Task: estimate the r²SCAN+rVV10 result for TmDy3S6 (space group R-3, #148).
Answer: volume of the unit cell (hexagonal axes) 1501 Å³ and number of atoms in the cell 60

Task: estimate the optB88-vdW result for BiSbSeTe2 (space group R3m, #160).
Answer: volume of the unit cell (hexagonal axes, Z = 3) 490.1 Å³